Calculated properties

At the GFN1-xTB (tight binding) level, alpha-Si3N4 shows a volume of the conventional unit cell of 320.1 Å³, a number of atoms in the cell of 28 and a volume per atom of 11.43 Å³. At the PBE level, HfTaC2 (P2/m) shows a volume of the conventional unit cell of 142.2 Å³ and a number of atoms in the cell of 12. According to PBEsol, In3Ga2Sb5 (P4/mmm, No. 123) has a volume of the conventional unit cell of 246.8 Å³, a number of atoms in the cell of 10 and a volume per atom of 24.68 Å³. According to r2SCAN, CaC2-II (C2/c, No. 15) has a volume of the conventional unit cell of 193.9 Å³ and a number of atoms in the cell of 12. At the r2SCAN+U level, V3O6(AsO4) (P-4) shows a volume of the conventional unit cell (Z = 1) of 171.6 Å³. According to PBEsol, Heusler Ni2ZrIn (Fm-3m) has a volume of the conventional unit cell of 241.8 Å³ and a number of formula units Z of 4. According to HSE06, CsBe2F5 (P31m, No. 157) has a volume of the conventional unit cell of 126.6 Å³ and a number of formula units Z of 1. At the PBEsol level, ScPt2Al (P63/mmc) shows a volume of the conventional unit cell of 133.7 Å³, a number of atoms in the cell of 8 and a volume per atom of 16.71 Å³. According to MEAM (force field), B20 PtAl has a volume of the conventional unit cell (Z = 4) of 116.0 Å³. At the LAK level, Pb2TeSe (P4/mmm, No. 123) shows a volume of the conventional unit cell (4 atoms) of 138.2 Å³ and a volume per atom of 34.55 Å³. According to r2SCAN, V4CoGaC2 (P-6m2, No. 187) has a volume of the conventional unit cell (8 atoms) of 90.32 Å³. According to SevenNet-l3i5 (machine-learned potential), CO2 (C2, No. 5) has a volume of the conventional unit cell (24 atoms) of 227.5 Å³ and a volume per atom of 9.480 Å³. According to r2SCAN, RhCuAl4 (P4/mmm) has a volume of the conventional unit cell (6 atoms) of 98.57 Å³. According to PET-OMat-S (machine-learned potential), HfPd6Zn (P4/mmm, No. 123) has a volume of the conventional unit cell of 124.7 Å³ and a number of atoms in the cell of 8. At the PET-OMat-S (machine-learned potential) level, Zn2Si2As3P (C2, No. 5) shows a volume of the conventional unit cell of 343.3 Å³ and a number of formula units Z of 2. At the PET-MAD-S 1.6 (machine-learned potential) level, SnGe2C3 (Imm2, No. 44) shows a volume of the conventional unit cell (12 atoms) of 158.9 Å³. According to PBE, CoNiCu2 (P3m1, No. 156) has a volume of the conventional unit cell (Z = 1) of 45.71 Å³. At the rev-vdW-DF2 level, MgSn3Zn2O6 (P4mm, No. 99) shows a volume of the conventional unit cell of 207.5 Å³ and a number of formula units Z of 1. According to r2SCAN, In2SSe2 (Cm, No. 8) has a volume of the conventional unit cell (Z = 2) of 289.0 Å³ and a volume per atom of 28.90 Å³. According to PBEsol, NpFe2Si2 (I4/mmm, No. 139) has a volume of the conventional unit cell of 141.7 Å³, a number of atoms in the cell of 10 and a volume per atom of 14.17 Å³. At the r2SCAN+rVV10 level, GaTaW11Se6S18 (P63/mcm, No. 193) shows a volume of the conventional unit cell of 1487 Å³ and a number of atoms in the cell of 74. According to r2SCAN, RbMgScF6 (F-43m, No. 216) has a volume of the conventional unit cell of 528.5 Å³ and a number of formula units Z of 4. At the SevenNet-l3i5 (machine-learned potential) level, SiBi3O7 (C2221) shows a volume of the conventional unit cell (44 atoms) of 597.3 Å³ and a volume per atom of 13.57 Å³. At the r2SCAN level, ZnAl2Se3S (P1) shows a volume of the conventional unit cell of 163.5 Å³ and a number of formula units Z of 1.